Computed values

1. intermetallic Mg$_{5}$IrPd$_{4}$ (P4/mmm, no. 123): r2SCAN plasma energy 5.37 eV, Fermi velocity v$_{F}$ (rms) 7.94 ×10⁵ m/s, electrical resistivity times electron MFP 14.6 ×10⁻¹⁶ Ω m², lowest Drude plasma frequency 5.01 eV, largest principal plasma frequency 5.55 eV, ρ$_{0λ}$ along the best axis 13.0 ×10⁻¹⁶ Ω m²
2. intermetallic La$_{2}$MgNi (P4/mmm, no. 123): r2SCAN plasma energy 3.93 eV, Fermi velocity v$_{F}$ (rms) 4.70 ×10⁵ m/s, electrical resistivity times electron MFP 15.8 ×10⁻¹⁶ Ω m², lowest Drude plasma frequency 3.30 eV, largest principal plasma frequency 4.21 eV, ρ$_{0λ}$ along the best axis 13.6 ×10⁻¹⁶ Ω m²